Simulation summary

Within r2SCAN, the (112) surface of MgTaIr2 (I4/mmm) is found to have a surface energy of 2.0 J m-2. The (100) surface of InSe (Pnnm) (ending in Se over In and Se) was studied in r²SCAN+rVV10, where its surface energy equals 0.6 J m-2. the AgMg4Sr (001) surface (Cmcm, #63) was studied in r2SCAN, where its surface energy equals 0.7 J m-2. The (001) surface of BaTeSe2 (C2/c) (3.6 Å film) was studied in rVV10 (remark: doubtful: it includes the strain energy of another functional's geometry), where its surface energy equals 0.4 J m-2. Within PBEsol, the Mn2GeC (10-12) surface (P63/mmc, #194) is found to have a surface energy of 1.9 J m-2. the Ag2CuN4O12 (011) surface (P-1, #2) (2 O termination above O) was studied in r2SCAN, where its surface energy equals 0.1 J m-2. Within HSE06, the NiSrO3 (10-10) surface (P63mc, #186) (18.5-Å-thick slab) is found to have a surface energy of 0.6 J m-2. the AlCo6Si (112) surface (P4/mmm, #123) was studied in r2SCAN, where its surface energy equals 2.1 J m-2. Within r2SCAN, the K4BaOC2N4 (021) surface (C2/m, #12) is found to have a surface energy of 0.3 J m-2. the InP3O9 (010) surface (Cc, #9) was studied in r2SCAN, where its surface energy equals 1.4 J m-2. the WMnBaO6 (11-20) surface (P312, #149) (10.2-Å-thick slab) was studied in r2SCAN, where its surface energy equals 0.9 J m-2. The (010) surface of BaBi2B4O10 (P21/c) (ending in half a plane of O over O, BaBO2, B, BO, Bi, O, Bi, BO, 2 O, 2 O, BO, Bi, O, Bi, BO, B, BaBO2, O and 4 O) was studied in r2SCAN, where its surface energy equals 0.8 J m-2. Within r2SCAN, the (11-20) surface of Cs2LiScCl6 (R-3m) is found to have a surface energy of 0.2 J m-2. Within r2SCAN, the WNbAlMgN4 (01-11) surface (P3m1, #156) (remark: may be polar) is found to have a surface energy of 2.5 J m-2. the ordered Cs0.5Rb0.5SbS2 (100) surface (C2, #5) (15.8-Å-thick slab) was studied in PBEsol, where its surface energy equals 0.2 J m-2. Within r2SCAN, the B20 FeGe (210) surface is found to have a surface energy of 1.2 J m-2. Within r2SCAN, the tetragonal perovskite ZrSrO3 (112) surface is found to have a surface energy of 1.4 J m-2. the YC (001) surface (C2/m, #12) was studied in r²SCAN+rVV10, where its surface energy equals 1.0 J m-2. the ordered In0.5Ga0.5O (11-20) surface (R-3m, #166) (7.5-Å-thick slab) was studied in r2SCAN, where its surface energy equals 1.4 J m-2. The (010) surface of TiMo3 (Immm) (8.8 Å film) was studied in HSE06 (remark: doubtful: it includes the strain energy of another functional's geometry), where its surface energy equals 2.9 J m-2. Within r2SCAN, the Fe2P-type Pt2Ge (10-11) surface is found to have a surface energy of 1.3 J m-2. Within r2SCAN, the (010) surface of In5As3Se3 (Pmm2) is found to have a surface energy of 0.5 J m-2. Within r2SCAN, the Al2Pt4LaMg (11-20) surface (R-3m, #166) (6.4-Å-thick slab) is found to have a surface energy of 1.4 J m-2. the IrSrO4 (010) surface (Cm, #8) was studied in r2SCAN, where its surface energy equals 0.3 J m-2.